r²SCAN run on TaNi₃Pd₂ (Cmmm) finished: V/N = 13 A^3/atom
r²SCAN+rVV10 run on AuGa₂ (Fm3̄m) finished: heat of formation = -0.2 eV per atom